| Formula | Symmetry | Functional | Remark | Result |
|---|---|---|---|---|
| orthorhombic silver copper scandium selenide (AgCuScSe3) | Cmcm, no. 63 | r2SCAN+rVV10 | - | unit-cell volume (24 atoms) 486.2 Å³; volume per atom 20.26 Å³ |
| rhombohedral LuScSbBi | R3m, no. 160 | PET-OMAD-S (machine-learned potential) | - | conventional cell volume (hexagonal axes, 12 atoms) 322.8 Å³ |
| cubic Ga4P3N | P-43m, no. 215 | PET-MAD-S 1.6 (machine-learned potential) | - | cell volume V (Z = 1) 141.8 Å³ |
| monoclinic Nb3HfSi3Ge | Pm, no. 6 | MACE-MPA-0 (machine-learned potential) | - | conventional cell volume 128.5 Å³; number of formula units Z 1 |
| monoclinic lanthanum carbide (La4C7) | P21/c, no. 14 | r2SCAN | - | volume of the conventional unit cell 774.4 Å³; number of formula units Z 4 |
| monoclinic strontium titanium tin oxide (Sr2Ti2SnO8) | C2/m, no. 12 | r2SCAN | - | cell volume V (Z = 2) 362.4 Å³; volume per atom 13.94 Å³ |
| orthorhombic intermetallic ScTiFe2Re2 | Imm2, no. 44 | r2SCAN+rVV10 | doubtful | conventional cell volume 181.8 Å³; number of atoms in the cell 12 |
| orthorhombic indium gallium aluminum phosphide (In2Ga4AlP7) | Imm2, no. 44 | r2SCAN | - | unit cell volume 609.8 Å³; number of atoms in the cell 28 |
| rhombohedral thallium strontium vanadium chloride (Tl2SrVCl6) | R-3, no. 148 | r2SCAN+U+rVV10 | - | unit cell volume (hexagonal axes) 838.2 Å³; number of atoms in the cell 30 |
| monoclinic yttrium aluminum germanide (YAlGe) | P21/m, no. 11 | r2SCAN+SOC | - | cell volume (Z = 2) 121.6 Å³ |
| cubic potassium scandium titanium oxide (KScTi2O6) | Fm-3m, no. 225 | MACE-MPA-0 (machine-learned potential) | - | unit cell volume 460.9 Å³; number of formula units Z 4 |
| orthorhombic lanthanum iron oxide | - | LDA | - | volume of the unit cell (Z = 4) 214.4 Å³ |
| trigonal titanium oxide (Ti6O) | P-31m, no. 162 | r2SCAN | - | volume of the conventional unit cell (Z = 1) 106.6 Å³ |
| tetragonal intermetallic Hf2TaWNi4 | P4/mmm, no. 123 | r2SCAN | - | conventional cell volume 117.2 Å³; number of atoms in the cell 8; volume per atom 14.65 Å³ |
| fcc chromium(II) hydride | - | SevenNet-0 (machine-learned potential) | not the ground state | unit-cell volume (12 atoms) 69.07 Å³ |
| rhombohedral cesium lead cobalt chloride (CsPbCo2Cl8) | R-3, no. 148 | r2SCAN+U+rVV10 | - | cell volume (hexagonal axes) 995.0 Å³; number of atoms in the cell 36 |
| trigonal ZnCd5S5Te | P3m1, no. 156 | HSE06 | - | unit cell volume (Z = 1) 312.6 Å³ |
| tetragonal intermetallic Fe2Pt2PdNi | P4mm, no. 99 | LDA | - | unit cell volume (Z = 1) 76.28 Å³ |
| IrZn | P63/mmc | PET-OMat-S (machine-learned potential) | - | cell volume V 70.45 Å³; number of atoms in the cell 4 |
| Mg3MoN4 | Pmn21 | r2SCAN+rVV10 | - | unit cell volume (16 atoms) 203.2 Å³; volume per atom 12.70 Å³ |
| hexagonal Mg2SbSe2 | P63/mmc, no. 194 | PBE+D3(BJ) | - | cell volume (10 atoms) 240.7 Å³; volume per atom 24.07 Å³ |
| Pb4Sn3S6Se | Cm | PET-OMAD-S (machine-learned potential) | - | volume of the unit cell 705.7 Å³; number of atoms in the cell 28 |
| tetragonal barium magnesium gold antimonide (Ba2MgAu3Sb4) | P-4m2, no. 115 | r2SCAN+rVV10 | - | cell volume 269.2 Å³; number of atoms in the cell 10; volume per atom 26.92 Å³ |
| Li3PS4 | I-42m | HSE06+D3 | - | cell volume (16 atoms) 291.5 Å³ |
| AgMgGaSe3 | Cm | r2SCAN+rVV10 | - | unit cell volume 300.8 Å³; number of atoms in the cell 12 |
| hexagonal intermetallic DyAgPb | P63mc, no. 186 | r2SCAN | - | unit cell volume (6 atoms) 151.1 Å³ |
| tetrataenite (FeNi) | - | PBE | - | conventional cell volume 22.62 Å³; number of formula units Z 1 |
| tetragonal Al2Cu2Pd2TiNb | P-4m2, no. 115 | r2SCAN | - | unit-cell volume (8 atoms) 116.3 Å³ |
| monoclinic W2ZrHfN4O4 | Cm, no. 8 | PBEsol | - | conventional cell volume 330.2 Å³; number of formula units Z 2; volume per atom 13.76 Å³ |
| hexagonal tantalum niobium oxide (TaNbO5) | P-6m2, no. 187 | PBE | - | unit-cell volume 147.8 Å³; number of formula units Z 1 |
| tetragonal magnesium scandium aluminum telluride (MgScAlTe4) | I-4, no. 82 | PBEsol | - | cell volume 466.3 Å³; number of formula units Z 2; volume per atom 33.30 Å³ |
| anti-CdCl2-type dicesium oxide | R-3m, no. 166 | PBEsol | - | volume of the unit cell (hexagonal axes) 304.3 Å³; number of atoms in the cell 9 |